Simulation summary

Task: estimate the r2SCAN result for Ir$_2$Rh$_2$Cu (space group Cm) (P = 10 GPa).
Answer: maximum first-shell bond length around copper 2.658 angstrom and volume strain ε$_V$ -3.118 %

Task: estimate the r2SCAN result for Cu$_2$SiS$_3$ (space group Cmc2$_1$).
Answer: maximum first-shell bond length around copper 2.307 angstrom

Task: estimate the PBEsol result for V$_2$Cu$_3$Ni$_3$ (space group Pmmm) (+2.4% axial strain in the [010] direction).
Answer: maximum first-shell bond length around copper 2.651 angstrom and average transverse strain -0.974 %